DFT results

Compound; Space group; Theory; Result
Ca5Ga2Al; I4/mcm; r²SCAN; "unit cell volume 956.5 Å³; number of atoms in the cell 32"
LaAuZnBi2; P3m1; r²SCAN; "unit cell volume 149.3 Å³; number of formula units Z 1; volume per atom 29.87 Å³"